With r2SCAN meta-GGA, we obtain for MgMn2Au3 in P4/mmm, tetragonal (remark: not the ground state) a cell volume V (6 atoms) of 101.2 Å³.

Calculations on HfAgCu in P4/nmm, tetragonal with GGA-PBEsol yield a unit cell volume (Z = 2) of 97.98 Å³.